DFT results

crystal & symmetry & functional & result \\
\hline
monoclinic SnSbF5 & Cc & r²SCAN & largest thickness-shear coupling k² 23.7 %; largest effective e31 of a substrate-clamped film 0.59 C/m²; maximum thin-film energy harvesting figure of merit 2.0 GPa \\
YUSi2O8 & I-4m2 & r2SCAN+U shifted to the HSE06 gap & zero-frequency electronic refractive index 1.92; high-frequency relative permittivity 3.67; RI at 589 nm 1.96; static electronic birefringence 0.062; Δn(589 nm) 0.063; Abbe's number 26 \\
cubic ordered ZnTe0.125Se0.875 & F-43m & r²SCAN & Pugh's ratio B/G 2.14; longitudinal speed of sound 4.37 km s⁻¹; transverse elastic wave velocity vt 2.34 km s⁻¹; average acoustic velocity 2.62 km s⁻¹; TD 272 K; κ_min 0.61 W/mK \\
rhombohedral Li2BC & R3m & GGA-PBEsol & formation enthalpy -0.29 eV/atom \\